DFT results

formula & space group & case & functional & remark & result \\
\hline
CuTlO$_{2}$ & #166 & - & DFT (PBEsol) & without LO-TO splitting & maximum zone-center phonon frequency (no LO-TO splitting) 615 cm⁻¹ \\
Sr$_{3}$CaAl$_{2}$Ir$_{2}$SbAsO$_{6}$ & #99 & - & r2SCAN meta-GGA & - & mass density 7.07 g/cm3; E$_{compound}$ − E$_{competing}$ phases 80 meV atom⁻¹; E$_{coh}$ 5.57 eV atom⁻¹; density of states at the Fermi level 0.18 per eV per atom \\
SnS$_{2}$ monolayer in contact with AuIn$_{2}$(111) & - & - & r²SCAN+rVV10 & - & unrelaxed work of adhesion 0.643 J/m^2; interface distance d 2.38 angstrom; contact work function 4.23 eV; sheet-induced vacuum level shift 0.913 eV \\
(001)-oriented C54 titanium digermanide surface & #70 & outermost layer TiGe$_{2}$, subsurface TiGe$_{2}$ & r2SCAN meta-GGA & - & workfunction 4.17 eV \\
C$_{14}$H$_{20}$N$_{6}$O$_{8}$S$_{2}$Zn & #2 & - & r²SCAN+rVV10 & - & calculated band gap E$_{g}$ 2.15 eV \\
CuNbTe$_{2}$ & #11 & - & r2SCAN meta-GGA & - & main component V$_{zz}$ of the EFG tensor at Cu 2.05 ×10²¹ V/m²; quadrupole asymmetry parameter for copper 0.51; magnitude of C$_{Q}$(Cu) 10.9 MHz; highest ν$_{NQR}$(Cu) 5.70 MHz; main component V$_{zz}$ of the EFG tensor at Nb -4.11 ×10²¹ V/m²; quadrupole asymmetry parameter for niobium 0.45 \\
orthorhombic MoP$_{2}$(010) on orthorhombic CaSc$_{2}$O$_{4}$(101) & - & - & r²SCAN+rVV10 with HSE06 band edges & this method failed a lab check: a barrier's change between two metals on one substrate & n-type Schottky barrier 1.34 eV; p-type Schottky barrier 3.86 eV \\
Cu$_{2}$ZnSiTe$_{2}$S$_{2}$ & #5 & Mg dopant on a Cu site & r²SCAN with HSE06 band edges & - & E(+/0) - E$_{VBM}$ 1.76 eV; E$_{CBM}$ - E(+/0) 0.02 eV \\
BaPtAl$_{2}$ & #166 & - & r2SCAN meta-GGA & - & total spin moment (SOC included) 0.60 μB per formula unit \\
Ag$_{2}$PbMnBr$_{8}$ & #10 & - & r²SCAN+U+rVV10 & - & cell volume per atom 28.5 Å³ per atom \\
Ti3Cu4Ge2 & P31m & neutral Ge-on-Cu antisite (12-fold site), 27-atom cell, from the pure elements & r²SCAN+rVV10 & - & defect formation energy 0.28 eV \\
BaSi2O2N2 & Pbcn & Si vacancy & HSE06 hybrid DFT & - & E(+/0) - E$_{VBM}$ 1.65 eV; E$_{CBM}$ - E(+/0) 2.78 eV; E(0/-) - E$_{VBM}$ 2.87 eV; E$_{CBM}$ - E(0/-) 1.57 eV; E(-/2-) - E$_{VBM}$ 3.02 eV; E$_{CBM}$ - E(-/2-) 1.41 eV \\